First-principles data

LDA run on VSn2S4Se2 (space group Cm), no spin (remark: doubtful: it includes the strain energy of another functional's geometry) finished: relative energy vs. FM start = -23.26 meV per V atom
rSCAN run on ordered VSe1.75S0.25 (space group P3m1), no spin (remark: doubtful: it includes the strain energy of another functional's geometry) finished: relative energy vs. FM start = 142.7 meV per V atom
SOGGA run on KV2Br6 (space group P-31m), no spin (remark: doubtful: it includes the strain energy of another functional's geometry) finished: relative energy vs. FM start = 826.5 meV per V atom